Simulation summary

formula; space group; functional; remark; total magnetic moment [μB/formula unit]
BiMgAsTe4; C2/m; r2SCAN+rVV10; -; 0.00
CdCu3O4; P3m1; DFT (PBE); another spin order may be lower; 1.25
PVSe4; P-6m2; PBE+D3(BJ); another spin order may be lower; 0.92
NaSrNi2F7; Imma; PBE+U; -; 0.00
Fr3MnF6; I4/mmm; r2SCAN+U; -; 4.0
LaGdO2Te; P3m1; DFT (PBE); another spin order may be lower; 7.0
HfMn3Fe3Ge6; P2; DFT (PBEsol); another spin order may be lower; 9.64
TaTe4S2; P1; r2SCAN+rVV10; -; 0.00
Na2Ca3Cl8; R-3m; r2SCAN meta-GGA; -; 0.00
BaCa2(CO3)2F2; Cmcm; HSE06 hybrid DFT; -; 0.00
tetragonal Nb5Ge3; -; r2SCAN+D3; -; 0.00
CrTiO3; R3c; r2SCAN meta-GGA; -; 2.0
CsMnICl2; R-3m; r2SCAN+U+rVV10; -; 0.00
Ba2CrReO6; Fm-3m; LDA (VWN); "doubtful; another spin order may be lower"; 1.02
KSrSiTe3; Cmce; r2SCAN meta-GGA; -; 0.00
MAX-phase V2GeC; -; RPBE; -; 0.00
wurtzite magnesium sulphide; P6_3mc; r2SCAN meta-GGA; -; 0.00
Ba2Ni2Zn; R-3m; r2SCAN meta-GGA; the magnetic order is undecided; 0.94
C2CuN2S2; P2_1/c; HSE06+D3(BJ); another spin order may be lower; 1.00
MnO(OH) (manganese(III) oxyhydroxide); Cmc2_1; r2SCAN+U; -; 0.00
Ba3RuFe2O9; P-3m1; r2SCAN meta-GGA; -; 11.57
CsYMo2O8; P-3m1; r2SCAN meta-GGA; -; 0.00
V4W5Mo2; C2/m; r2SCAN meta-GGA; -; 0.00
Sc3Co6Cd2In; C2/m; DFT (PBEsol); another spin order may be lower; 1.12
KNaPb2O3; R32; r2SCAN meta-GGA; -; 0.00
pyrite-type rhodium dioxide; -; r2SCAN meta-GGA; -; 0.79
Zr3CrSi4C8; P1; WC; another spin order may be lower; 0.66
BaPb2; P6_3/mmc; r2SCAN meta-GGA; -; 0.00
KGaSb4Si2Se12; P-42c; r2SCAN+rVV10; -; 0.00
Cs2TlMnF6; Fm-3m; MS2; -; 4.0
Na2ZnSiSe4; I-42m; r2SCAN+rVV10; -; 0.00
BaAuNiF6; C2; PBEsol+U; "doubtful: the cells may be in different spin or electronic states, so their differences needn't come from the stated change; another spin order may be lower"; 1.00